First-principles data

Q: What does r²SCAN give for Cs2 S8 Ta3 Te4 W3 in Pmm2?
A: The net spin moment is 0.00 μ_B/atom.

Q: What does a dielectric-dependent hybrid+SOC give for SrHfO3/BiSc0.25Lu0.75O3 on BiSc0.25Lu0.75O3(001)?
A: The valence band discontinuity ΔE_v (positive if higher in SrHfO3) is -1.21 eV, the computed band gap of SrHfO3 is 6.39 eV and the computed band gap of BiSc0.25Lu0.75O3 is 3.55 eV.

Q: What does r2SCAN+SOC give for Al2 Sn2 Sr3 in Immm (remark: The undoped crystal's own electrons and holes change the coefficient by 10 μV/K or more up to 10²¹ per cm³ at 300 K, up to 10²¹ at 600 K and up to 10²¹ at 900 K, and the second set's often at heavier doping and lower temperature too. Those values, of which some even have their sign reversed, hang on the overlap, and on giving electrons and holes the same relaxation time. r2SCAN can close a real gap. HSE06 gives these bands no gap)?
A: The 300 K thermoelectric power (TEP) without doping is -2 uV/K, the 600 K thermoelectric power (TEP) without doping is -6 uV/K and the 900 K thermoelectric power (TEP) without doping is -10 uV/K.

Task: estimate the r²SCAN result for Rh1 Ru6 Ta5 in Immm.
Answer: volume per atom 15.4 Å³ per atom

Task: estimate the r2SCAN+SOC result for C17H15NO4S in P-1.
Answer: spin splitting ΔE_VB 0.00 meV, coefficient α of the SOC-induced valence-band spin splitting 0.00 eV Å, CB spin splitting 0.00 meV and spin-splitting strength α in the conduction band 0.00 eV Å

Task: estimate the r²SCAN result for Ni2Th7O12 in P-3m1.
Answer: ΔE_f -3.62 eV atom⁻¹

Q: What does WC give for Al4 Cu4 S1 Se7 in Imm2 (remark: doubtful: it includes the strain energy of another functional's geometry)?
A: The ΔE_f is -0.59 eV atom⁻¹.

Q: What does r2SCAN+rVV10 with HSE06 band edges give for CaGa2As2 (11-20)/In4Te3 (010)?
A: The valence band discontinuity ΔE_v (positive if higher in CaGa2As2) is 0.81 eV and the conduction band discontinuity ΔE_c (positive if higher in CaGa2As2) is 0.75 eV.

Q: What does r2SCAN+rVV10 give for Ba2 S4 Sn1 in P21/c?
A: The m_e* is 0.52 mₑ.

Q: What does r²SCAN give for Au2 Ba1 F8 in I-4?
A: The phonon contribution to the Helmholtz free energy (T = 50 K) is 46 meV atom⁻¹, the phonon contribution to the Helmholtz free energy (T = 100 K) is 41 meV atom⁻¹, the phonon contribution to the Helmholtz free energy (T = 200 K) is 22 meV atom⁻¹, the phonon contribution to the Helmholtz free energy (T = 298 K) is -7 meV atom⁻¹, the phonon contribution to the Helmholtz free energy (T = 600 K) is -134 meV atom⁻¹ and the phonon contribution to the Helmholtz free energy (T = 1000 K) is -359 meV atom⁻¹.

Q: What does r2SCAN+rVV10 give for Ba1 Br6 Cd1 Hg1 in P312?
A: The effective hole mass parallel to the ab plane is 3.1 mₑ and the hole effective mass along c is 4.7 mₑ.

Q: What does r²SCAN give for Ga2 Rh4 Y1 Zn1 in P4/mmm?
A: The K_0 is 174 GPa.

Task: estimate the r²SCAN result for Y3CSb in P4/mbm.
Answer: mean Bader charge on yttrium atoms 1.54 e, mean Bader charge on carbon atoms -2.39 e and mean Bader charge on antimony atoms -2.21 e

Q: What does r2SCAN+U give for KCo(HCO2)3 (potassium cobalt formate) in C2/c (remark: the magnetic order is undecided)?
A: The max. atomic moment is 2.65 Bohr magnetons, the magnetization is 0.21 T and the energy by which FM order is favored over the best competing order is 0.0 meV per magnetic atom.

Q: What does r2SCAN+rVV10 give for AgRe2O8 in P-1?
A: The energy above the convex hull is 59 meV atom⁻¹, the cohesive energy of the solid is 5.21 eV atom⁻¹, the crystallographic density D_x is 5.60 g/cm3 and the DFT+SOC formation energy is -1.383 eV atom⁻¹.

Task: estimate the the Boltzmann equation for a metal (r2SCAN, scaled by Ziman's formula, with PBEsol's spin-orbit correction) result for As4 Sc7 Te3 in R-3m (spin-orbit: if heavy).
Answer: r2SCAN Ziman electron-phonon resistivity at 77 K, SOC-corrected where applicable 3.20 μΩ cm

Q: What does r2SCAN+rVV10 give for the (111) surface of Sr2AuSb in Fm-3m (remark: may be polar)?
A: The specific surface energy is 0.74 J/m^2.

Task: estimate the r²SCAN result for Hf2 Nb2 O13 Pb4 in P1.
Answer: volume per atom 14.8 Å³ per atom

Q: What does r²SCAN give for Cu1 Ge4 Rh3 Y2 in P-4m2?
A: The intraband plasma frequency is 4.39 eV, the root-mean-square Fermi velocity is 4.83 ×10⁵ m/s, the figure of merit ρ_0λ is 13.2 ×10⁻¹⁶ Ω m², the ħω_p,min is 3.14 eV, the highest plasma frequency ω_p in any direction is 4.90 eV and the ρ_0λ along the best axis is 10.7 ×10⁻¹⁶ Ω m².

Task: estimate the r2SCAN+rVV10 result for Al4C3 (0001)/BeS (111)B.
Answer: ideal work of separation 1.53 J/m^2, minimum distance across the interface d_min 1.66 Å and interface dipole potential step ΔV 0.00 eV

Task: estimate the r2SCAN with hybrid band edges result for a-Y0.8Si0.2O1.37N0.15 deposited on GaN (remark: a learned potential made the glass; this method failed a lab check: barrier for electrons).
Answer: conduction band offset (CBO, barrier for electrons) 1.944 eV

Q: What does r2SCAN shifted to the HSE06 gap give for Ba1 Ga1 O5 Ta1 in C2/c?
A: The static refractive index n(0) is 1.94, the electronic part of the relative permittivity (ε_el) is 3.77, the index of refraction n for 589 nm light is 1.98, the birefringence in the long-wavelength limit is 0.026, the birefringence at 589 nm is 0.029 and the Abbe number V_d is 35.

Q: What does r²SCAN give for Ca2NiRh3Sb4 in P-4m2?
A: The absorption cross section per unit volume of a small sphere in water from 400 to 700 nm is 28 μm²/μm³ and the absorption cross section per unit volume of a small sphere in water from 700 to 1350 nm is 7.3 μm²/μm³.

Q: What does HSE give for CsMnCl3 (caesium manganese chloride) in Pm-3m (+1.5% biaxial strain in the (001) plane)?
A: The net spin moment is 0.00 μ_B/atom.

Task: estimate the r²SCAN result for bcc neodymium.
Answer: interband part of Im ε(ω) at a photon energy of 0.5 eV 83, interband part of Im ε(ω) at a photon energy of 0.75 eV 62, interband part of Im ε(ω) at a photon energy of 1 eV 25, interband part of Im ε(ω) at a photon energy of 1.25 eV 19, interband part of Im ε(ω) at a photon energy of 1.5 eV 16 and interband part of Im ε(ω) at a photon energy of 2 eV 14

Task: estimate the r2SCAN+U result for Rb2CuCr4O14·2H2O in P-1.
Answer: mean Bader charge on rubidium atoms 0.92 e, mean Bader charge on copper atoms 1.38 e, mean Bader charge on chromium atoms 2.19 e, mean Bader charge on oxygen atoms -0.91 e and mean Bader charge on hydrogen atoms 0.64 e

Q: What does r²SCAN give for B3 Nb2 Rh2 in Pca21?
A: The crystallographic density D_x is 8.83 g/cm3, the ΔE vs. competing phases is 61 meV atom⁻¹, the cohesive energy of the solid is 6.67 eV atom⁻¹ and the N(E_F) is 0.36 per eV per atom.

Task: estimate the r²SCAN result for Au2 Co1 La6 Pt1 in P21/c.
Answer: n(La 5d) per atom summed over filled states 2.2, barycentre of the filled part of the La 5d band referenced to the Fermi energy -1.85 eV, n(La 4f) per atom summed over filled states 0.2, barycentre of the filled part of the La 4f band referenced to the Fermi energy -1.86 eV, n(Co 3d) per atom summed over filled states 7.9 and barycentre of the filled part of the Co 3d band referenced to the Fermi energy -1.85 eV

Task: estimate the r2SCAN+rVV10 result for Hf1 O3 Zn1 in R-3.
Answer: m_e* 0.40 mₑ

Task: estimate the r²SCAN result for layered lithium trititanate.
Answer: elastic constant C44 75.1 GPa, elastic constant C55 65.2 GPa, elastic constant C66 46.7 GPa, elastic constant C15 -8.3 GPa, elastic constant C25 -4.3 GPa and elastic constant C35 -27.5 GPa

Task: estimate the r²SCAN result for Ag2 Fe1 Pd5 in I4/mmm.
Answer: DOS(E_F) 0.54 per eV per atom

Task: estimate the GGA-PBEsol result for Co1 Si1 V1 in F-43m (+2.4% biaxial strain in the (001) plane, other dimensions held).
Answer: lowest optical phonon frequency at Γ (imaginary shown as negative) 275.9 cm^-1